Simulation summary

## Sc2Rh3Al (Cmmm)
r²SCAN results
resistivity–mean free path product along the worst axis: 48.5 ×10⁻¹⁶ Ω m²

## KEuPO4 (Pnma)
r²SCAN results
mean atoms-in-molecules (AIM) basin volume for K: 17.1 Å³
mean atoms-in-molecules (AIM) basin volume for Eu: 18.1 Å³
mean atoms-in-molecules (AIM) basin volume for P: 2.8 Å³
mean atoms-in-molecules (AIM) basin volume for O: 15.0 Å³

## CdZnSn (P6_3mc), using the MgZnSn cell parameters
AM05 results
DOS near EF (about ±0.2 eV): 0.340 states/eV per atom

## K5OBrCl2 (Immm)
r2SCAN+rVV10 results
oxygen electric field gradient (Vzz): -2.01 ×10²¹ V/m²
asymmetry parameter of the electric field gradient at O: 0.59
O quadrupolar coupling magnitude: 1.24 MHz
highest zero-field quadrupole resonance frequency of the O nuclei: 0.352 MHz
bromine electric field gradient (Vzz): 2.72 ×10²¹ V/m²
asymmetry parameter of the electric field gradient at Br: 0.23

## Sc4TeS2 (Cmcm)
r²SCAN results
3d orbital population per Sc atom (occupied states): 2.1
scandium 3d band centre (filled states only, Fermi level at zero): -2.48 eV
5s orbital population per Te atom (occupied states): 1.7
tellurium 5s band centre (filled states only, Fermi level at zero): -13.01 eV
5p orbital population per Te atom (occupied states): 4.6
tellurium 5p band centre (filled states only, Fermi level at zero): -4.71 eV

## Ti3NiPd2Ge3 (Amm2)
r2SCAN+rVV10 results
V/N: 14.8 A^3/atom

## C12H9FN2O (Cc)
r2SCAN+rVV10 results
mh* (∥ c): 6.9 m_e
hole effective mass perpendicular to the bc plane: 28 m_e

## HfCuZn4 (P6/mmm)
PBEsol results
remark: without LO-TO splitting
ω_max(Γ): 242 cm-1

## Ti2GeWN6 (P2_1/c)
r²SCAN results
D_calc: 6.20 g cm⁻³
cohesive energy of the solid: 5.85 eV per atom

## GaSb (Cmcm)
PBEsol results
bulk elastic modulus: 59 GPa
experiment: GaSb (F-43m): bulk modulus = 56 GPa (polycrystal, 298 K)

## KNa3H4 (I4/mmm)
r2SCAN shifted to the HSE06 gap results
energy at which direct absorption first reaches 1 per micrometre: 4.55 eV
calculated onset–gap separation (E_onset − E_gap): 0.53 eV
energy at which direct absorption first reaches 10 per micrometre: 4.94 eV
coefficient of direct absorption for 589 nm light: 0.00 per μm
theoretical maximum power conversion efficiency of a 0.5 μm thick solar cell from direct absorption: 0.0 %

## MgFeIr2 (Fm-3m)
HSE06 results
calculated band gap Eg: 0.00 eV

## La3Pd2Sn4 (C2/m)
r²SCAN results
La-5d N(EF) per eV per La atom: 0.63
La-4f N(EF) per eV per La atom: 0.075
Pd-4d N(EF) per eV per Pd atom: 0.24
Sn-5s N(EF) per eV per Sn atom: 0.015
Sn-5p N(EF) per eV per Sn atom: 0.44

## CeMg2Ni9 (R-3m)
r²SCAN results
μ0M: 0.19 T
spin polarization at the Fermi level: -55 %

## Sc4GeC2As (P-6m2)
r²SCAN results
plasma frequency: 5.01 eV
Fermi velocity vF (rms): 9.19 ×10⁵ m/s
resistivity–mean free path product (ρλ): 18.1 ×10⁻¹⁶ Ω m²
lowest free-carrier plasma energy: 0.24 eV
largest principal plasma frequency: 6.13 eV
ρ × λ (best axis): 12.1 ×10⁻¹⁶ Ω m²

## K4AuO4 (I4/m)
r²SCAN results
in-plane (ab) hole effective mass: 14 m_e
mh* (∥ c): 1.7 m_e

## Fe3Ni2Pt4 (C2/m)
r²SCAN results
remark: metallic, and in good metals electrons carry most of the heat
Pugh ratio (K/G): 2.67
longitudinal wave speed cL: 4.72 km s⁻¹
transverse sound velocity: 2.36 km s⁻¹
average speed of sound: 2.64 km s⁻¹
characteristic Debye temperature Θ: 331 K
theoretical minimum κL: 0.93 W m-1 K-1

## CaY2Te4 (P2/m)
r2SCAN with spin–orbit coupling results
remark: The undoped crystal's own electrons and holes change the coefficient by 10 μV/K or more up to 10¹⁹ per cm³ at 900 K, and the second set's often at heavier doping and lower temperature too. Those values hang on the gap, and on giving electrons and holes the same relaxation time. r2SCAN usually makes a gap too narrow. HSE06 gives these bands a gap of 0.90 eV
Seebeck coefficient S of the undoped material at 300 K along the principal axis of lowest conductivity: 610 μV K⁻¹
Seebeck coefficient S of the undoped material at 600 K along the principal axis of lowest conductivity: 268 μV K⁻¹
Seebeck coefficient S of the undoped material at 900 K along the principal axis of lowest conductivity: 102 μV K⁻¹

## YAgScGaO5 (P31m)
an optimally tuned hybrid with spin-orbit coupling results
calculated band gap Eg: 4.36 eV

## amorphous aluminum silicon boron oxynitride (Al0.37Si0.34B0.29O1.133N0.358)
r2SCAN+rVV10 results
remark: a learned potential made the glass
harmonic specific heat at 100 K: 0.240 J/g·K
harmonic specific heat at 150 K: 0.404 J/g·K
harmonic specific heat at 200 K: 0.549 J/g·K
harmonic specific heat at 250 K: 0.674 J/g·K
harmonic specific heat at 300 K: 0.779 J/g·K
harmonic specific heat at 400 K: 0.937 J/g·K

## CaYCr2O8 (F222)
r2SCAN+U shifted to the HSE06 gap results
n(0): 2.23
electronic dielectric constant: 4.98
zero-frequency electronic birefringence Δn(0): 0.052
birefringence Δn at 589 nm: 0.771
energy at which direct absorption first reaches 1 per micrometre: 1.83 eV

## C12H10MgO5S (C2/c)
r2SCAN+rVV10 results
V/N: 10.9 A^3/atom

## Ca2CrNbO6 (P21/c)
r2SCAN+U and HSE06 results
highest infrared-active longitudinal optical mode frequency: 790 cm-1

## InPS4 (I-4), self-trapped hole
r²SCAN results
self-trapping energy: 0.07 eV
Et − Ev: 0.85 eV
distortion energy E_dist: 0.78 eV